| compound | space group | case | functional | remark | result |
|---|---|---|---|---|---|
| PdTcO4 | P21/c, monoclinic | (001)-plane biaxial strain: +3%, cell clamped out of plane | GGA-PBEsol | - | density of states within about 0.4 eV of the Fermi energy 0.596 states/eV per atom; mean biaxial stress (tension positive) 9.443 GPa |
| Sn4IrPd3La2 | C222, orthorhombic | nickel-for-palladium substitution (Ni_Pd) (4-fold site), 1 in every 9 substituted | HSE | - | density of states within about 0.4 eV of the Fermi energy 0.436 states/eV per atom |
| W3TaS2Se6 | Pm, monoclinic | antimony-for-selenium substitution (Sb_Se) (site 5 of 6), 1 in every 12 substituted | rVV10 | - | density of states within about 0.4 eV of the Fermi energy 0.513 states/eV per atom |
| Ga3La4Si5 | Cm, monoclinic | - | GGA-PBEsol | - | density of states within about 0.4 eV of the Fermi energy 0.489 states/eV per atom; G_VRH 43.70 GPa; Hill-averaged Young's modulus 111.2 GPa; Poisson's ratio (Voigt–Reuss–Hill average) 0.272; polycrystalline longitudinal sound velocity 4.897 km s⁻¹; transverse elastic wave velocity in the polycrystal 2.741 km s⁻¹ |
| Hf4TaNb3N8 | Pm | W substituting for Hf (site 3 of 4), 1 in 8 | GGA-PBEsol | - | density of states within about 0.4 eV of the Fermi energy 0.270 states/eV per atom |
| Sn3Ni2Cu4Sb3 | R32, rhombohedral | - | optB86b-vdW | - | density of states within about 0.4 eV of the Fermi energy 0.416 states/eV per atom; mixing enthalpy with respect to P-6m2 Ni2SnSb and P-6m2 Cu2SnSb 4.954 meV/atom |
| Ti4C3As | P63/mmc, hexagonal | boron-for-carbon substitution (B_C) (site 1 of 2), doped with 16.7% boron | LDA | - | density of states within about 0.4 eV of the Fermi energy 0.372 states/eV per atom |
| GaLa2MgN | P4/mmm, tetragonal | - | r2SCAN+D3(BJ)-ATM+SOC | - | density of states within about 0.4 eV of the Fermi energy 0.406 states/eV per atom |
| Ca6As3O2 | Fmmm | P substituting for As (8-fold site), 1 in 9 | r²SCAN | - | density of states within about 0.4 eV of the Fermi energy 0.506 states/eV per atom |
| ZrHfC2 | P3m1, trigonal | titanium-for-zirconium substitution (Ti_Zr) (site 2 of 3), 1 in every 9 substituted | LDA | - | density of states within about 0.4 eV of the Fermi energy 0.156 states/eV per atom |
| Cu2RuBa3O9 | P-3m1, trigonal | neutral copper vacancy (V_Cu), 30 atoms/cell | r²SCAN | doubtful | density of states within about 0.4 eV of the Fermi energy 0.405 states/eV per atom; maximum local spin moment 1.028 μ_B |
| Bi2TiZr6 | P-62m, hexagonal | hafnium-for-zirconium substitution (Hf_Zr) (14-fold site), doped with 16.7% hafnium | TM | - | density of states within about 0.4 eV of the Fermi energy 0.774 states/eV per atom |
| Sn2Pd9V | P4/mmm, tetragonal | indium-for-tin substitution (In_Sn), 1 in every 4 substituted | r²SCAN | - | density of states within about 0.4 eV of the Fermi energy 0.521 states/eV per atom; spin polarisation of the electronic states near the Fermi level 29.16 %; maximum local spin moment 1.579 μ_B |
| RuO2 | Pa-3, cubic | - | OFR2 | - | density of states within about 0.4 eV of the Fermi energy 0.533 states/eV per atom |
| Ta2Se | - | free-standing 2D crystal | HSE | - | density of states within about 0.4 eV of the Fermi energy 0.527 states/eV per atom |
| Cu2Mn | Pnma, orthorhombic | - | GGA-PBEsol | - | density of states within about 0.4 eV of the Fermi energy 0.656 states/eV per atom; maximum local spin moment 3.079 μ_B |
| Al4RuNbTi2 | Pmmm, orthorhombic | neutral hydrogen in an interstitial position (H_i), 32 atoms/cell | r2SCAN+SOC | - | density of states within about 0.4 eV of the Fermi energy 0.587 states/eV per atom |
| TiPtS4 | I41md | - | rSCAN | - | density of states within about 0.4 eV of the Fermi energy 0.463 states/eV per atom |
| Co5Ti3B2 | P4/mbm, tetragonal | neutral titanium vacancy (V_Ti) (8-fold site), 40 atoms/cell | GGA-PBEsol | - | density of states within about 0.4 eV of the Fermi energy 0.617 states/eV per atom |
| Ga2AlTe4 | P1 | - | r²SCAN | - | density of states within about 0.4 eV of the Fermi energy 0.217 states/eV per atom |
| TaAlSe3S | C2/m, monoclinic | - | r2SCAN+D3(BJ) | - | density of states within about 0.4 eV of the Fermi energy 0.151 states/eV per atom |
| PtNbGe | P-6m2, hexagonal | neutral germanium-on-niobium antisite (Ge_Nb), 36 atoms/cell | HSE | - | density of states within about 0.4 eV of the Fermi energy 0.456 states/eV per atom |
| C15 Co2Ti | Fd-3m, cubic | beryllium-for-cobalt substitution (Be_Co), doped with 6.25% beryllium | HSE | - | density of states within about 0.4 eV of the Fermi energy 0.839 states/eV per atom |
| Ir8Nb | I4/mmm, tetragonal | neutral niobium-on-iridium antisite (Nb_Ir) (next to 11 Ir and 1 Nb), 27 atoms/cell | HSEsol | - | density of states within about 0.4 eV of the Fermi energy 0.694 states/eV per atom |
| V2Nb | I41/amd, tetragonal | - | WC | - | density of states within about 0.4 eV of the Fermi energy 1.319 states/eV per atom |
| TiZr2 | I4/mmm, tetragonal | - | GGA-PBEsol | - | density of states within about 0.4 eV of the Fermi energy 1.660 states/eV per atom; direction-averaged Drude plasma frequency 5.163 eV; intraband plasma frequency ω_p (E ∥ ab) 4.983 eV; bare c-axis plasma frequency ω_p,c 5.505 eV; directionally averaged resistivity–mean free path product 7.176 10⁻¹⁶ Ω m²; resistivity–mean free path product in the basal plane 7.586 10⁻¹⁶ Ω m² |
| Ti5TaC6 | P-3m1, trigonal | - | HSEsol | - | density of states within about 0.4 eV of the Fermi energy 0.157 states/eV per atom |
| Mn3WMo2Nb3Ta3 | Imm2, orthorhombic | - | HSE | - | density of states within about 0.4 eV of the Fermi energy 0.604 states/eV per atom; mixing enthalpy with respect to F-43m TaNbMoMn and F-43m TaNbWMn -0.797 meV/atom |
| Ni8Y3La | Cm, monoclinic | neutral nickel vacancy (V_Ni) (site 3 of 4), 36 atoms/cell | r²SCAN | - | density of states within about 0.4 eV of the Fermi energy 0.648 states/eV per atom |
| Mo4HfSe9Te | P3m1, trigonal | - | LDA | - | density of states within about 0.4 eV of the Fermi energy 0.527 states/eV per atom |
| Ti5VC6 | C2/m | on the lattice of Hf5VC6 | LDA | - | density of states within about 0.4 eV of the Fermi energy 0.332 states/eV per atom |
| MoNaCl6 | R-3, rhombohedral | - | PBEsol+SOC | - | density of states within about 0.4 eV of the Fermi energy 0.511 states/eV per atom; maximum local spin moment 0.836 μ_B; maximum on-site orbital magnetic moment (absolute value) 0.158 μ_B |